| Compound | Symmetry | Case | Method | Remark | Result |
|---|---|---|---|---|---|
| trigonal F6 K1 Ni1 Tl1 | P-31c | - | r²SCAN+U | - | magnetisation 0.15 T |
| orthorhombic Cu1 Mg1 | Cmcm | on the lattice of MgZn | HSE06 | - | calculated band gap 0.0 eV |
| B-Ta₂O₅ | C2/c | tungsten dopant on a tantalum site (W_{Ta}) | HSE06 | - | zero phonon line (hole capture at charge 0) 3.52 eV; relaxation energy (hole capture at charge 0) 0.95 eV; mean phonon energy (hole capture at charge 0) 92 meV; lower bound on the Huang Rhys factor (hole capture at charge 0) 10.2; classical barrier to nonradiative capture (hole capture at charge 0) 1.75 eV; emission peak if radiative (hole capture at charge 0) 2.57 eV |
| monoclinic Ag1 O6 V2 | C2/c | - | r2SCAN | has imaginary modes; without LO-TO splitting | highest zone-center phonon frequency 950 cm⁻¹ |
| rhombohedral Ba1 Cd1 Rh2 | R-3m | - | PBEsol | doubtful: it relaxed to a cell whose proportions differ from the given one's by over 8% | calculated band gap 0.0 eV |
| MgTiTeO6 | P-31c | at 300 K | r2SCAN | - | frequency below which heat is carried (50%) 75 cm-1; frequency below which heat is carried (90%) 179 cm-1 |
| Mg2Ag2Au | C2/m | - | r2SCAN | - | elastic constant (C44) 53.2 GPa; elastic constant (C55) 28.1 GPa; elastic constant (C66) 57.9 GPa; elastic constant (C15) 18.3 GPa; elastic constant (C25) -6.3 GPa; elastic constant (C35) -10.5 GPa |
| tetragonal Al1 Ge1 Pt6 | I-42m | - | r2SCAN | - | formation energy -0.5 eV per atom |
| half-Heusler YPtSb | - | (311) surface plane, Pt-terminated, with Sb beneath and, on the other side, Y-terminated, with Sb beneath | r2SCAN | - | mean surface energy 1.46 J/m²; mean tensile surface stress averaged over directions 0.5 N/m |
| orthorhombic K1 Te1 | Pbam | - | r²SCAN+D3(BJ) | doubtful | static dielectric constant 12 |
| BaSrZr2O6 | Imm2 | -1% uniaxial strain along [100] | PBEsol | - | mean electron effective mass 0.64 electron masses |
| orthorhombic Ca2 Cu1 In4 Ni1 | Amm2 | - | r2SCAN | - | volume 22 Å³ per atom |
| monoclinic Fe1 Sb6 Zn1 | C2/m | - | r²SCAN+rVV10 | - | mean Bader basin volume (Fe) 13.6 Å³; mean Bader basin volume (Zn) 15.8 Å³; mean Bader basin volume (Sb) 28.9 Å³ |
| rhombohedral Ba3 Ir1 La1 O6 | R-3c | - | r²SCAN with spin–orbit coupling | The holes are so heavy that they may hop rather than move in bands, which the calculation assumes | undoped Seebeck coefficient (a, 900 K) -824 μV/K; undoped Seebeck coefficient (c, 900 K) -999 μV/K |
| WMoTe2Se2 | P3m1 | - | r²SCAN+rVV10 | - | energy above hull 53 meV/atom; cohesive energy 4.54 eV/atom; density 8.33 g/cm³; formation energy with spin-orbit coupling -0.390 eV/atom |
| tetragonal O4 Sb1 Y1 | I4₁/amd | - | HSE06+BSE | - | binding energy of the lowest direct exciton 0.896 eV; energy of the lowest bright exciton 3.823 eV; refractive index at 589 nm with excitons 1.978 |
| tetragonal Cu1 In2 Rh1 | P4/mmm | - | r2SCAN | - | states at the Fermi level per eV per atom of its element (Rh 4d) 0.58; states at the Fermi level per eV per atom of its element (Cu 3d) 0.073; states at the Fermi level per eV per atom of its element (In 5s) 0.057; states at the Fermi level per eV per atom of its element (In 5p) 0.27 |
| Ni17BeGe6 | P4/nmm | - | r2SCAN | - | calculated band gap 0.0 eV |
| tetragonal Ca1 In5 La2 Sc2 | P4/mbm | - | r2SCAN | - | plasma frequency 2.67 eV; rms Fermi velocity 3.29 ×10⁵ m/s; resistivity times mean free path 25.1 ×10⁻¹⁶ Ω m²; lowest plasma frequency 2.58 eV; highest plasma frequency 2.72 eV; resistivity times mean free path along best axis 22.6 ×10⁻¹⁶ Ω m² |
| tetragonal Li2 O15 U3 V2 | I4₁/amd | - | HSE06 | - | calculated least direct gap 4.32 eV; calculated band gap with spin-orbit coupling 3.93 eV; calculated least direct gap with spin-orbit coupling 3.96 eV |
| cubic Cu1 Rh2 Si1 | Fm-3m | palladium dopant on a rhodium site (Pd_{Rh}), 1 in 16 | PBEsol | - | density of states within about 0.4 eV of the Fermi level 0.400 states/eV per atom |
| orthorhombic Sc1 Se3 | Cmcm | - | r²SCAN+rVV10 | - | absorption of a small sphere in water (400 to 700 nm) 18 μm²/μm³; absorption of a small sphere in water (700 to 1350 nm) 1.2 μm²/μm³ |
| monoclinic Cu1 Gd1 S2 | P2₁/c | - | r2SCAN | - | elastic constant (C11) 119 GPa; elastic constant (C12) 57.8 GPa; elastic constant (C13) 57.7 GPa; elastic constant (C22) 172 GPa; elastic constant (C23) 54.6 GPa; elastic constant (C33) 135 GPa |
| Pu2Ir3Rh3B4 | P6/mmm | Sc substituting for Pu (next to 6 B, 2 Pu and 12 Rh), 1 in 4 | PBEsol | - | lattice constant a 5.440 Å; lattice constant c 12.11 Å; mean distance from the doped site to its 20 nearest neighbours 3.097 Å; change in volume per atom -0.720 % |